DFT results

Task: estimate the r²SCAN+rVV10 result for orthorhombic Na₂AgMgBr₅ in No. 36.
Answer: energy above the hull (EAH) 50 meV per atom, cohesive energy E_c 3.05 eV atom⁻¹ and theoretical density 4.02 g/cc

Q: What does r2SCAN give for Fe3Ga2Si3 in P-1?
A: The energy above the hull (EAH) is 68 meV per atom, the cohesive energy E_c is 4.36 eV atom⁻¹ and the theoretical density is 6.67 g/cc.

Task: estimate the r2SCAN result for monoclinic AgPtTeO₆ in No. 15.
Answer: energy above the hull (EAH) 0.0 meV per atom, cohesive energy E_c 3.80 eV atom⁻¹, theoretical density 7.73 g/cc and formation energy with SOC -0.705 eV atom⁻¹

Task: estimate the r2SCAN result for orthorhombic Ag₂V₂O₇ in No. 43.
Answer: energy above the hull (EAH) 63 meV per atom, cohesive energy E_c 4.80 eV atom⁻¹ and theoretical density 4.52 g/cc

Task: estimate the r2SCAN result for CaMgS2 in P4/mmm.
Answer: energy above the hull (EAH) 80 meV per atom, cohesive energy E_c 4.41 eV atom⁻¹ and theoretical density 2.59 g/cc

Q: What does r2SCAN give for perovskite EuRhO₃?
A: The energy above the hull (EAH) is 0.0 meV per atom, the cohesive energy E_c is 5.33 eV atom⁻¹ and the theoretical density is 8.48 g/cc.

Q: What does r²SCAN+U give for cubic GaUF₆ in No. 225?
A: The energy above the hull (EAH) is 281 meV per atom and the theoretical density is 3.49 g/cc.

Q: What does r²SCAN+rVV10 give for rhombohedral AmSI in No. 166?
A: The energy above the hull (EAH) is 8 meV per atom, the cohesive energy E_c is 4.12 eV atom⁻¹, the theoretical density is 6.86 g/cc and the formation energy with SOC is -1.760 eV atom⁻¹.

Q: What does r2SCAN give for K3Ac2BiO6 in C2/m?
A: The energy above the hull (EAH) is 63 meV per atom, the cohesive energy E_c is 4.74 eV atom⁻¹, the theoretical density is 6.33 g/cc and the formation energy with SOC is -2.286 eV atom⁻¹.

Task: estimate the r²SCAN+rVV10 result for monoclinic Tl₃YSb₂S₆ in No. 12.
Answer: energy above the hull (EAH) 26 meV per atom, cohesive energy E_c 3.79 eV atom⁻¹, theoretical density 6.15 g/cc and formation energy with SOC -0.790 eV atom⁻¹

Q: What does r2SCAN give for Ra2PuN3 in Cmcm?
A: The energy above the hull (EAH) is 0.0 meV per atom, the cohesive energy E_c is 4.31 eV atom⁻¹, the theoretical density is 9.12 g/cc and the formation energy with SOC is -0.944 eV atom⁻¹.

Task: estimate the r2SCAN result for monoclinic BaCmF₅ in No. 15.
Answer: energy above the hull (EAH) 20 meV per atom, cohesive energy E_c 5.70 eV atom⁻¹, theoretical density 7.16 g/cc, net magnetic moment 0.00 μB per formula unit and formation energy with SOC -4.225 eV atom⁻¹

Task: estimate the r2SCAN result for rhombohedral MgPtSc₂O₆ in No. 148.
Answer: energy above the hull (EAH) 105 meV per atom, cohesive energy E_c 5.89 eV atom⁻¹, theoretical density 5.91 g/cc and formation energy with SOC -2.647 eV atom⁻¹

Task: estimate the r²SCAN+rVV10 result for triclinic NaAg₂RhCl₈ in No. 2.
Answer: energy above the hull (EAH) 18 meV per atom, cohesive energy E_c 2.92 eV atom⁻¹ and theoretical density 3.77 g/cc

Q: What does r²SCAN+rVV10 give for triclinic K₂ScP₂S₇ in No. 2?
A: The energy above the hull (EAH) is 0.0 meV per atom, the cohesive energy E_c is 4.02 eV atom⁻¹ and the theoretical density is 2.30 g/cc.

Task: estimate the r²SCAN+rVV10 result for orthorhombic Rb₂NaAgBr₄ in No. 74.
Answer: energy above the hull (EAH) 55 meV per atom, cohesive energy E_c 2.99 eV atom⁻¹ and theoretical density 4.12 g/cc

Task: estimate the r²SCAN+rVV10 result for rhombohedral RbLaS₂ in No. 166.
Answer: energy above the hull (EAH) 0.0 meV per atom, cohesive energy E_c 4.99 eV atom⁻¹ and theoretical density 3.95 g/cc

Task: estimate the r²SCAN+rVV10 result for triclinic C₁₂H₁₄CoN₄O₆ in No. 2.
Answer: energy above the hull (EAH) 177 meV per atom, cohesive energy E_c 4.91 eV atom⁻¹ and theoretical density 1.81 g/cc

Task: estimate the r2SCAN result for orthorhombic CuRuF₇ in No. 74.
Answer: energy above the hull (EAH) 0.0 meV per atom, cohesive energy E_c 3.73 eV atom⁻¹ and theoretical density 3.72 g/cc

Task: estimate the r2SCAN result for CuMgP2O7 in P-1.
Answer: energy above the hull (EAH) 0.0 meV per atom, cohesive energy E_c 5.24 eV atom⁻¹ and theoretical density 3.69 g/cc

Q: What does r2SCAN give for monoclinic NaCeClF₄ in No. 12?
A: The energy above the hull (EAH) is 62 meV per atom, the cohesive energy E_c is 4.80 eV atom⁻¹ and the theoretical density is 3.60 g/cc.

Q: What does r2SCAN give for monoclinic YbSiN₂ in No. 14?
A: The energy above the hull (EAH) is 86 meV per atom, the cohesive energy E_c is 5.45 eV atom⁻¹, the theoretical density is 7.60 g/cc and the formation energy with SOC is -1.358 eV atom⁻¹.

Q: What does r²SCAN+rVV10 give for monoclinic C₁₂H₁₅NO₅S in No. 4?
A: The energy above the hull (EAH) is 196 meV per atom, the cohesive energy E_c is 4.75 eV atom⁻¹ and the theoretical density is 1.54 g/cc.

Q: What does r²SCAN+U give for SrCu2(BO3)2 in I4/mcm?
A: The energy above the hull (EAH) is 25 meV per atom and the theoretical density is 4.08 g/cc.
Experimentally, SrCu2(BO3)2 (tetragonal, I-42m) has a density of 4.1 g/cm³.